Simulation summary

rVV10 run on orthorhombic La3Hf2ScGa6 (Cmmm, no. 65) (remark: doubtful: it includes the strain energy of another functional's geometry) finished: alloy formation enthalpy from the P4/mmm parent compounds LaScGa2 and LaHfGa2 = -0.391 meV per atom